{"compound": "laitakarite (Bi4Se3)", "space_group": "R-3m", "system": "holes", "method": "HSE06 + spin-orbit coupling", "300 K Seebeck coefficient when doped to 1e+18 carriers per cubic centimeter [μV/K]": -41, "300 K Seebeck coefficient when doped to 1e+19 carriers per cubic centimeter [μV/K]": -41, "300 K Seebeck coefficient when doped to 1e+20 carriers per cubic centimeter [μV/K]": -34, "300 K Seebeck coefficient when doped to 1e+21 carriers per cubic centimeter [μV/K]": 17}
{"compound": "tetragonal CdBe4Te5", "space_group": "I-4m2", "system": "positive charge carriers (holes)", "method": "r²SCAN + spin-orbit coupling", "300 K Seebeck coefficient when doped to 1e+18 carriers per cubic centimeter [μV/K]": 392, "300 K Seebeck coefficient when doped to 1e+19 carriers per cubic centimeter [μV/K]": 218, "300 K Seebeck coefficient when doped to 1e+20 carriers per cubic centimeter [μV/K]": 111, "300 K Seebeck coefficient when doped to 1e+21 carriers per cubic centimeter [μV/K]": 35}